Computed values

BaSrAu4O4 in I-4m2 by SCAN+rVV10 → volume per atom 18 Å³/atom